Calculated properties

When a P(i) center in cubic In7AlP8 (space group F-43m) is calculated with r²SCAN+rVV10 with HSE06 band edges, the triple donor level (3+/2+) above Ev is 0.12 eV, the triple donor level (3+/2+) below Ec is 1.57 eV, the double donor level (2+/+) above Ev is 0.24 eV, the double donor level (2+/+) below Ec is 1.46 eV, the donor level (+/0) above Ev is 0.34 eV and the donor level (+/0) below Ec is 1.36 eV.